Simulation summary

According to r2SCAN, Nb on Zr's site next to a vacancy of O in monoclinic ZrO2 (P21/c) has a minimum computed energy of the pair at 3.61 Å relative to the pair at its shortest separation (total charge +3) of 0.06 eV, a minimum computed energy of the pair at 3.75 Å relative to the pair at its shortest separation (total charge +3) of 0.01 eV, a minimum computed energy of the pair at 3.96 Å relative to the pair at its shortest separation (total charge +3) of 0.08 eV, a minimum computed energy of the pair at 4.31 Å relative to the pair at its shortest separation (total charge +3) of -0.03 eV, a minimum computed energy of the pair at 4.57 Å relative to the pair at its shortest separation (total charge +3) of 0.00 eV and a minimum computed energy of the pair at 4.81 Å relative to the pair at its shortest separation (total charge +3) of 0.00 eV.